Compound  Space group  Functional  m<sub>n</sub>* parallel to the (001) plane [m_e]  Electron effective mass along [001] [m_e]
Fe1 Hg1 O6 Pu1  P-31c  r²SCAN+U  1.8  2.6